Au6Cu5 (Immm)
functional: DFT-PBEsol
elastic Debye temperature: 219.7 K

AuGaSiSe4 (I-4)
functional: DFT-PBEsol
elastic Debye temperature: 206.7 K

Cu2Sn2As3Sb (C2)
functional: DFT-r2SCAN
elastic Debye temperature: 185.8 K